a-Ni$_3$B$_2$ by r²SCAN (remark: a learned potential made the glass) → harmonic vibrational heat capacity per unit mass at 100 K 0.223 J g⁻¹ K⁻¹, harmonic vibrational heat capacity per unit mass at 150 K 0.334 J g⁻¹ K⁻¹, harmonic vibrational heat capacity per unit mass at 200 K 0.411 J g⁻¹ K⁻¹, harmonic vibrational heat capacity per unit mass at 250 K 0.465 J g⁻¹ K⁻¹, harmonic vibrational heat capacity per unit mass at 300 K 0.503 J g⁻¹ K⁻¹, harmonic vibrational heat capacity per unit mass at 400 K 0.550 J g⁻¹ K⁻¹
CuZn$_2$GaTe$_4$ in No. 121, n-type conduction by HSE06 with spin–orbit coupling → maximum PF/τ at 300 K 5.9 ×10¹⁰ W/(m K² s), maximum PF/τ at 600 K 21 ×10¹⁰ W/(m K² s), maximum PF/τ at 900 K 38 ×10¹⁰ W/(m K² s)
BaCuSnP in No. 129 by r²SCAN+rVV10 → density of states at the Fermi level 0.59 per eV per atom
Zr2Ni9In in P4/mmm by r²SCAN → d$_{NN}$(Zr–Ni) 2.60 Å, distance between nearest nickel atoms 2.61 Å, d$_{NN}$(Ni–In) 2.62 Å
RbPuTiCl6 in C2/c by HSE → computed smallest direct gap 1.66 eV
HfZr$_3$Cu$_4$ in No. 8 by r²SCAN → number of electrons in occupied 5d states per Hf atom 3.2, occupied Hf 5d band centre relative to E$_F$ -2.01 eV, number of electrons in occupied 4d states per Zr atom 3.2, occupied Zr 4d band centre relative to E$_F$ -1.87 eV, number of electrons in occupied 3d states per Cu atom 9.6, occupied Cu 3d band centre relative to E$_F$ -3.66 eV
L12 UIn$_3$ by r²SCAN (remark: not the ground state) → magnetic moment per atom 0.72 μB/atom
Ba$_5$TiN$_4$F$_2$ in No. 38 by r²SCAN → average partial charge on barium by Bader partitioning 1.37 e, average partial charge on titanium by Bader partitioning 1.96 e, average partial charge on nitrogen by Bader partitioning -1.77 e, average partial charge on fluorine by Bader partitioning -0.88 e
La$_3$TaN$_4$ in No. 31 by r²SCAN → V$_{zz}$(Ta) 25.4 ×10²¹ V/m², tantalum electric field gradient (EFG) asymmetry parameter 0.11, unsigned quadrupole coupling constant (QCC) of Ta 1946 MHz, highest Ta NQR frequency 417 MHz
NiInGaF$_6$ in No. 149 by r²SCAN+U → ratio of bulk to shear moduli (K/G) 2.93, longitudinal acoustic velocity 3.88 km s⁻¹, transverse wave speed c$_T$ 1.88 km s⁻¹, mean sound speed 2.11 km s⁻¹, Debye temperature 251 K, κ$_L$,min 0.68 W/(m K)
NSe2 in P1 by r²SCAN → powder d$_{eff}$ 59.1 pm/V, largest second-harmonic generation d coefficient for all-parallel polarisations 96.5 pm/V, nonlinear optical Miller delta δ$_M$ 0.810 pm/V
C$_{10}$H$_{21}$NO$_7$Zn in No. 2 by r²SCAN+rVV10 → V$_{zz}$(N) -8.65 ×10²¹ V/m², nitrogen electric field gradient (EFG) asymmetry parameter 0.03, unsigned quadrupole coupling constant (QCC) of N 4.27 MHz, highest N NQR frequency 3.23 MHz, V$_{zz}$(Zn) -4.16 ×10²¹ V/m², zinc electric field gradient (EFG) asymmetry parameter 0.36
K$_3$Ac$_2$NpTe$_6$ in No. 12 by r²SCAN+rVV10 → cohesive energy per atom 4.18 eV per atom, theoretical density 5.51 g/cm^3, heat of formation with spin-orbit effects included -1.621 eV per atom
CdZnSe$_2$ in No. 156 by r²SCAN+rVV10 → per-axis rms displacement of Cd atoms from equilibrium at 0 K 0.047 Å, per-axis rms displacement of Zn atoms from equilibrium at 0 K 0.050 Å, per-axis rms displacement of Se atoms from equilibrium at 0 K 0.044 Å
Ba$_2$Au$_6$InSi in No. 166 by r²SCAN → shear modulus μ 20.9 GPa, modulus of elasticity 57.2 GPa, Poisson's ratio 0.37, theoretical density 10.6 g/cm^3, bulk modulus 70.3 GPa, Ranganathan–Ostoja-Starzewski anisotropy index 0.82
In$_8$As$_7$P in No. 216 by G0W0 with spin-orbit coupling → computed VBM–CBM gap 0.40 eV
Sc$_2$MoMn in No. 99 by r²SCAN → free-carrier plasma frequency 2.74 eV, rms electron group velocity at E$_F$ 2.40 ×10⁵ m/s, ρ$_0$ × λ 16.8 ×10⁻¹⁶ Ω m², minimum plasma frequency 1.71 eV, maximum plasma energy ħω_p 3.14 eV, ρλ product along the best axis 12.9 ×10⁻¹⁶ Ω m²
PbNiMo$_2$O$_8$ in No. 164 by r²SCAN+U → effective mass of holes in the a–b plane 4.3 mₑ, effective mass of holes in the c direction 6.6 mₑ
AlCm$_3$S$_6$ in No. 36 by r²SCAN → total magnetic moment 0.00 μB per formula unit
EuGe2-type CaSi$_2$ by r²SCAN (remark: metallic, and in good metals electrons carry most of the heat) → ratio of bulk to shear moduli (K/G) 1.67, longitudinal acoustic velocity 6.86 km s⁻¹, transverse wave speed c$_T$ 3.96 km s⁻¹, mean sound speed 4.40 km s⁻¹, Debye temperature 471 K, κ$_L$,min 1.1 W/(m K)
SrBiO$_3$ in No. 167 by HSE06 with spin–orbit coupling → ratio of a-axis electrical conductivity to relaxation time at 300 K without doping 260 ×10¹⁸ per Ω m s, ratio of a-axis electrical conductivity to relaxation time at 600 K without doping 260 ×10¹⁸ per Ω m s, ratio of a-axis electrical conductivity to relaxation time at 900 K without doping 260 ×10¹⁸ per Ω m s, σ$_{cc}$/τ at zero doping and T = 300 K 240 ×10¹⁸ per Ω m s, σ$_{cc}$/τ at zero doping and T = 600 K 240 ×10¹⁸ per Ω m s, σ$_{cc}$/τ at zero doping and T = 900 K 240 ×10¹⁸ per Ω m s
Sr2Pd3InSb4 in P-4m2 by r²SCAN+rVV10 → Re(ε) at 633 nm 2.9, Im(ε) at 633 nm 12
Zr$_3$Cu in No. 63 by r²SCAN → d$_{NN}$(Zr–Cu) 2.71 Å
K2Co2PdSe4 in Fmmm by r²SCAN → number of electrons in occupied 4p states per Se atom 4.7, occupied Se 4p band center relative to the valence band maximum -3.45 eV
Co3Sn4 in R-3m by HSE → enthalpy of formation 0.19 eV per atom
Sr$_2$MgAs$_2$ in No. 72 by r²SCAN+rVV10 → ratio of bulk to shear moduli (K/G) 1.98, longitudinal acoustic velocity 4.32 km s⁻¹, transverse wave speed c$_T$ 2.37 km s⁻¹, mean sound speed 2.65 km s⁻¹, Debye temperature 259 K, κ$_L$,min 0.55 W/(m K)
C6H11NO in C2/c by r²SCAN+rVV10 → number of electrons in occupied 2p states per N atom 3.8, occupied N 2p band center relative to the valence band maximum -4.70 eV
ScTa$_3$O$_6$ in No. 193 by r²SCAN → enthalpy of formation -2.92 eV per atom
SrC$_{18}$ in No. 189 by r²SCAN+rVV10 → interband imaginary permittivity ε″ at 3 eV 3.0, interband imaginary permittivity ε″ at 5 eV 3.2
Pd$_6$Au$_2$BP in No. 148 by r²SCAN → computed VBM–CBM gap 0.00 eV
W$_2$CrMn$_3$ in No. 166 by r²SCAN → magnetic moment per atom 0.83 μB/atom
amorphous germanium-antimony-tellurium-selenium (23 at.% Ge, 27 at.% Sb, 26 at.% Te and 24 at.% Se) by r²SCAN with HSE06's shift (remark: a learned potential made the glass) → RI at 1550 nm 4.534